When WSi2 on top of CdS(10-10) is calculated with r2SCAN, the interface energy E_int is 1.65 J/m².
When Cs2SrH4 [I4/mmm] is calculated with r²SCAN+rVV10, the average volume per atom is 25.5 Å^3/atom.